r²SCAN predicts that Ag₃BO₃ (R3̄c) has a volume of the conventional unit cell (hexagonal axes) of 1144 Å³ and a number of formula units Z of 12.
r²SCAN gives Sr₂P₂O₇ (C2/m) a volume of the conventional unit cell of 324.3 Å³, a number of atoms in the cell of 22 and a volume per atom of 14.74 Å³.
r²SCAN gives Re2IrB6 (Cmcm) a volume of the conventional unit cell (36 atoms) of 328.0 Å³.
PET-OMat-S (machine-learned potential) predicts that TaNbW₂B₂ (Pm) has a volume of the conventional unit cell of 83.08 Å³, a number of formula units Z of 1 and a volume per atom of 13.85 Å³.
r2SCAN-L gives Hf2TaC2 (R-3m) a volume of the conventional unit cell (hexagonal axes) of 211.4 Å³ and a number of atoms in the cell of 15.
r2SCAN+rVV10 gives CuHgZnBeAlTe₅ (C2) a volume of the conventional unit cell (Z = 4) of 1102 Å³.
HSE gives GdAu2Si2 (P4/nmm) a volume of the conventional unit cell (10 atoms) of 187.5 Å³.
r2SCAN+D3(BJ) gives TiSnPtS₆ (R3) a volume of the conventional unit cell (hexagonal axes) of 561.1 Å³ and a number of formula units Z of 3.
rev-vdW-DF2 predicts that SiCl₄ (I4̄3m) (remark: doubtful: two programs disagree under rev-vdW-DF2) has a volume of the conventional unit cell (Z = 2) of 328.5 Å³.
r2SCAN+rVV10 predicts that Ga₂AlN₃ (Cmc2₁) has a volume of the conventional unit cell (24 atoms) of 263.8 Å³.
PET-OMat-S (machine-learned potential) gives AgLiBeS2 (I-4m2) a volume of the conventional unit cell of 158.4 Å³ and a number of atoms in the cell of 10.
r²SCAN predicts that NbRh₂Al (P4/mmm) has a volume of the conventional unit cell (4 atoms) of 57.74 Å³.
GGA-PBEsol predicts that AuMn₂Zn (I4̄m2) (remark: not the ground state) has a volume of the conventional unit cell (Z = 2) of 114.1 Å³ and a volume per atom of 14.26 Å³.
GGA-PBEsol gives Cd₅OTe₄ (I4̄m2) a volume of the conventional unit cell of 587.1 Å³, a number of formula units Z of 2 and a volume per atom of 29.35 Å³.
r²SCAN predicts that ZrTiAsO (P4/nmm) has a volume of the conventional unit cell (8 atoms) of 119.0 Å³.
r2SCAN+rVV10 gives MgPtI₆ (P3̄1m) a volume of the conventional unit cell of 294.2 Å³, a number of atoms in the cell of 8 and a volume per atom of 36.78 Å³.